Simulation summary

TiNb2Sn (P4/mmm)
functional: r²SCAN
formation energy per atom: -0.24 eV/atom

Nb2Se9 (P-1, no. 2), phosphorus on the selenium site, site 2i at 0.08 0.84 0.17
functional: r²SCAN+rVV10 with HSE06 band edges
(+1/0) level relative to the valence band maximum: 0.15 eV
(+1/0) level's depth below the conduction band minimum: 1.33 eV
(0/−1) level relative to the valence band maximum: 0.83 eV
(0/−1) level's depth below the conduction band minimum: 0.65 eV

MnNiPt6 (P4/mmm, no. 123)
functional: r²SCAN with spin–orbit coupling
orbital contribution to the Ni magnetic moment with spins oriented along the c axis: 0.047 μB

Hf2Ti3VIn2C2 (Fmmm, no. 69)
functional: vdW-DF2
remark: doubtful: the cell and its end members may not have kept one structure
HfTi2InC–HfV2InC mixing energy (P4/mmm endmembers as reference): 0.011 meV per atom